Calculated properties

Within r2SCAN meta-GGA, Sc$_{5}$Ga$_{2}$Bi$_{2}$ (space group Cmce, No. 64) is found to have a μ_0M_s of 0.051 T and a degree of spin polarisation at the Fermi energy of 28 %.

YSc6Zr2 (space group P-6m2) was studied in r2SCAN meta-GGA, where its μ_0M_s equals 0.043 T and its degree of spin polarisation at the Fermi energy equals -1 %.

Within r2SCAN meta-GGA, InRhSbO6 (space group P-31c) is found to have a μ_0M_s of 0.11 T and a degree of spin polarisation at the Fermi energy of -100 %.

Within r2SCAN meta-GGA, Sr$_{2}$AmSbO$_{6}$ (space group P2$_{1}$/c, No. 14) is found to have a μ_0M_s of 0.48 T.

Within r2SCAN meta-GGA, SrLa(AsO4)2 (space group I-4) is found to have a μ_0M_s of 0.071 T and a degree of spin polarisation at the Fermi energy of -100 %.

K2SrPuF8 (space group I-4m2) was studied in r2SCAN meta-GGA, where its μ_0M_s equals 0.24 T.

V$_{5}$MoFe$_{2}$ (space group I4/mmm, No. 139) was studied in r2SCAN meta-GGA, where its μ_0M_s equals 0.11 T and its degree of spin polarisation at the Fermi energy equals 14 %.

CoNiB (space group Fdd2, No. 43) was studied in r2SCAN meta-GGA, where its μ_0M_s equals 0.19 T and its degree of spin polarisation at the Fermi energy equals -24 %.